Calculated properties

tetragonal AlInTiHf (P4mm) by PBEsol -> conventional cell volume 73.34 Å³, number of atoms in the cell 4
tetragonal InZn2AgSe4 (I-42m) by r²SCAN+rVV10 -> conventional cell volume 397.9 Å³, number of atoms in the cell 16
rhombohedral InHf2C (R-3m) by LDA -> conventional cell volume (hexagonal axes, 12 atoms) 201.4 Å³, volume per atom 16.78 Å³
monoclinic AlYB2O6 (C2/c) by PBE -> conventional cell volume (40 atoms) 353.6 Å³